| Compound | Symmetry | Functional | Result |
|---|---|---|---|
| indium tin iodide InSn2I5 | I4/mcm, no. 140 | r²SCAN+rVV10 | unit-cell volume (Z = 4) 1170 Å³; volume per atom 36.56 Å³ |
| TaAg5Pt3 intermetallic | Imm2, no. 44 | EAM (force field) | volume of the conventional unit cell (Z = 2) 289.9 Å³ |